Calculated properties

[r²SCAN] Nb4SnGeB2 [P-6m2]: conventional cell volume = 125.4 Å³, number of formula units Z = 1, volume per atom = 15.67 Å³
[r²SCAN] Na2ZnF4 [Pbam]: cell volume (Z = 2) = 167.0 Å³
[r2SCAN+U] EuPuF6 [R-3m]: unit cell volume (hexagonal axes) = 560.9 Å³, number of formula units Z = 3, volume per atom = 23.37 Å³
[r²SCAN] In2BaTeSe3 [C2]: volume of the unit cell = 470.9 Å³, number of atoms in the cell = 14
[PET-OMAD-S (machine-learned potential)] SnSrP [P4/nmm]: volume of the unit cell (6 atoms) = 166.3 Å³
[PET-OMat-S (machine-learned potential)] In4YAs5 [I-4m2]: conventional cell volume = 611.3 Å³, number of atoms in the cell = 20
[PBEsol+D3(BJ)] HgTe [P3221]: volume of the conventional unit cell (6 atoms) = 167.3 Å³, volume per atom = 27.89 Å³
[MACE-MPA-0 (machine-learned potential)] In3Lu [Pm-3m]: volume of the unit cell = 97.20 Å³, number of atoms in the cell = 4
[RPBE] titanium aluminide [I4_1/amd]: unit cell volume = 134.0 Å³, number of formula units Z = 4
[r²SCAN] CuNi2Sc2 [P4/mbm]: conventional cell volume = 153.6 Å³, number of atoms in the cell = 10
[MACE-MPA-0 (machine-learned potential)] CuBi3O6 [P2/m]: unit cell volume (Z = 1) = 151.8 Å³
[r²SCAN] Ta4C [I4_1/amd]: volume of the conventional unit cell = 312.3 Å³, number of atoms in the cell = 20
[PBE] molybdenum nitride trichloride [I4/m]: conventional cell volume (40 atoms) = 1344 Å³, volume per atom = 33.60 Å³
[r²SCAN] LaSr2N2 [R-3m]: volume of the conventional unit cell (hexagonal axes) = 376.8 Å³, number of formula units Z = 3
[LDA] indium(III) nitride: cell volume (Z = 2) = 60.43 Å³
[PET-OMat-S (machine-learned potential)] Al5P3As2 [R3m]: unit cell volume (hexagonal axes) = 657.2 Å³, number of atoms in the cell = 30